Calculated properties

r2SCAN+rVV10 predicts that amorphous BC:H (56 at.% B, 39 at.% C and 5 at.% H, ρ = 2.531 g/cm³) (remark: a learned potential made the glass) has a Young modulus of 360.175 GPa, a ⟨CN⟩ of 4.507, an average bond length of 1.659 Å, an energy of formation of 0.350 eV/atom and a hydrostatic stress (compression positive) of 5.515 GPa.
r2SCAN+rVV10 predicts that amorphous Si31C28H26N15 at 2.413 g/cm³ (remark: a learned potential made the glass) has a Young modulus of 174.204 GPa, an average bond length of 1.828 Å, an energy of formation of -0.201 eV/atom and a hydrostatic stress (compression positive) of -1.118 GPa.